When Y3Ni6Ge2 in Im-3m, #229 is calculated with r2SCAN, quasi-harmonic to first order, at constant pressure, with the electrons' part, if any, the constant-pressure heat capacity C_p at 300 K computed with the r2SCAN functional is 271 J/(mol K). We ran PBEsol on AlVO4 in Cmcm, #63 and found that its lowest zone-center optical phonon frequency (negative if imaginary) is 179.6 cm⁻¹, its linear CTE α_avg (300 K) is 5.801 ×10⁻⁶ K⁻¹, its average Grüneisen parameter at 300 K is 0.719, its heat capacity at 300 K under constant pressure is 103.20 J/(mol K), its entropy at 298.15 K is 85.26 J/(mol K) and its relative permittivity ε_r (electronic contribution, averaged over directions) is 4.142. When Pt2Ni5(001) in C2/m, #12 (5.7 Å film) is calculated with PBEsol+DMFT, the γ_el is 149.66 mJ/(mol K²). When Y2PdAg in Fm-3m is calculated with r2SCAN, the lowest zone-center optical phonon frequency (negative if imaginary) is 56.22 cm⁻¹, the linear CTE α_avg (300 K) is 14.60 ×10⁻⁶ K⁻¹, the average Grüneisen parameter at 300 K is 2.014, the heat capacity at 300 K under constant pressure is 102.16 J/(mol K) and the entropy at 298.15 K is 188.80 J/(mol K). We ran r2SCAN on LaAlSn in P-6m2 and found that its E_hull is 11 meV per atom, its atomisation energy per atom is 4.27 eV/atom, its density of states at the Fermi level is 0.17 per eV per atom, its γ_band is 1.23 mJ/(mol K²), its volumetric mass density is 5.87 g/cm3 and its DFT+SOC formation energy is -0.678 eV/atom. When paramontroseite VO2 is calculated with r2SCAN+U, the C_V,m at 50 K is 4.2 J/(mol K), the C_V,m at 100 K is 16.5 J/(mol K), the C_V,m at 200 K is 40.2 J/(mol K), the C_V,m at 298 K is 54.0 J/(mol K), the C_V,m at 600 K is 68.4 J/(mol K) and the C_V,m at 1000 K is 72.3 J/(mol K). Experimentally, V2O4 (P21/c) has a heat capacity of 28.3 cal/(mol K) (298 K). We ran r2SCAN, harmonic, at constant volume on CuBe2BS4 in I-42m, #121 and found that its r²SCAN-calculated harmonic lattice heat capacity C_v at 298 K is 149.6 J/(mol K). When Co3Zn in P4/mmm, #123 is calculated with r2SCAN, the E_hull is 41 meV per atom, the atomisation energy per atom is 3.90 eV/atom, the density of states at the Fermi level is 0.50 per eV per atom, the γ_band is 4.72 mJ/(mol K²) and the volumetric mass density is 8.79 g/cm3. When Sc3Se4 in C2/m is calculated with r2SCAN, the E_hull is 0.0 meV per atom, the atomisation energy per atom is 5.14 eV/atom, the density of states at the Fermi level is 0.34 per eV per atom, the γ_band is 5.60 mJ/(mol K²) and the volumetric mass density is 4.66 g/cm3. When TiTaPt2 in P4/mmm, #123 is calculated with r2SCAN, the E_hull is 48 meV per atom, the atomisation energy per atom is 6.80 eV/atom, the density of states at the Fermi level is 0.69 per eV per atom, the γ_band is 6.52 mJ/(mol K²), the volumetric mass density is 16.4 g/cm3 and the DFT+SOC formation energy is -0.799 eV/atom. When La2MgPd4Si3 in P-4m2, #115 is calculated with r2SCAN, the E_hull is 32 meV per atom, the atomisation energy per atom is 4.89 eV/atom, the density of states at the Fermi level is 0.42 per eV per atom, the γ_band is 10.0 mJ/(mol K²) and the volumetric mass density is 7.13 g/cm3. When TaNbMo in I4mm, #107 is calculated with r2SCAN, the E_hull is 6 meV per atom, the atomisation energy per atom is 6.80 eV/atom, the density of states at the Fermi level is 0.89 per eV per atom, the γ_band is 6.30 mJ/(mol K²), the volumetric mass density is 11.97 g/cm3 and the DFT+SOC formation energy is -0.133 eV/atom. We ran r2SCAN on Nb8Fe2PdSb4 in I-42m, #121 and found that its E_hull is 56 meV per atom, its atomisation energy per atom is 5.28 eV/atom, its density of states at the Fermi level is 0.39 per eV per atom, its γ_band is 14.0 mJ/(mol K²), its volumetric mass density is 8.71 g/cm3 and its DFT+SOC formation energy is -0.272 eV/atom. When La3YFe4O12 in Pm, #6 is calculated with r2SCAN+U, the C_V,m at 50 K is 60 J/(mol K), the C_V,m at 100 K is 172 J/(mol K), the C_V,m at 200 K is 330 J/(mol K), the C_V,m at 298 K is 404 J/(mol K), the C_V,m at 600 K is 472 J/(mol K) and the C_V,m at 1000 K is 488 J/(mol K). We ran r2SCAN on CuIn2 in Fm-3m and found that its lowest zone-center optical phonon frequency (negative if imaginary) is 122.6 cm⁻¹, its linear CTE α_avg (300 K) is 19.49 ×10⁻⁶ K⁻¹, its average Grüneisen parameter at 300 K is 2.007, its heat capacity at 300 K under constant pressure is 75.96 J/(mol K) and its entropy at 298.15 K is 126.09 J/(mol K). We ran PBEsol+DMFT on Hf5MoC6 in C2/m and found that its γ_el is 10.92 mJ/(mol K²).